Computed values

crystal  space group  method  center of gravity of the occupied Au d-projected DOS [eV]
intermetallic LaPd₅Au₂  P4/mmm, no. 123  r2SCAN+rVV10  -3.88
intermetallic Pd₅Au₂Hg  I4/mmm, no. 139  DFT-PBE  -3.50